Calculated properties

Ta4GaC3 in P6_3/mmc, No. 194 by GGA-PBEsol => cell volume 200.0 Å³, number of formula units Z 2, volume per atom 12.50 Å³
Mo4SiGe in Pmc21 by HSEsol => cell volume 174.1 Å³, number of formula units Z 2
Bi2Te2Se in R-3m by PBE+D3(BJ) => cell volume (hexagonal axes, 15 atoms) 475.8 Å³
cesium hexafluorozirconate in P-3m1, No. 164 by PET-MAD-S 1.6 (machine-learned potential) => cell volume 175.6 Å³, number of formula units Z 1
NiZn2Al in P6_3/mmc, No. 194 by r²SCAN => cell volume 108.8 Å³, number of formula units Z 2
CaAc2O4 in I4/mmm, No. 139 by MACE-MPA-0 (machine-learned potential) => cell volume 241.5 Å³, number of formula units Z 2
Sn5STe4 in C2/m, No. 12 by r²SCAN => cell volume 612.3 Å³, number of atoms in the cell 20
SrCaRhSi in R3m by r2SCAN+rVV10 => cell volume (hexagonal axes, 12 atoms) 351.0 Å³, volume per atom 29.25 Å³
NaLiTi4O8 in F-43m, No. 216 by SevenNet-l3i5 (machine-learned potential) => cell volume (56 atoms) 635.9 Å³, volume per atom 11.36 Å³
FeMn2PtNi4 in Pmmm by HISS (remark: not the ground state) => cell volume 106.2 Å³, number of formula units Z 1
Ca2Au3As4 in P4mm, No. 99 by DFT-LDA => cell volume 181.5 Å³, number of atoms in the cell 9, volume per atom 20.17 Å³
BaAg2SnSe4 in I-4 by r²SCAN => cell volume (Z = 2) 450.1 Å³, volume per atom 28.13 Å³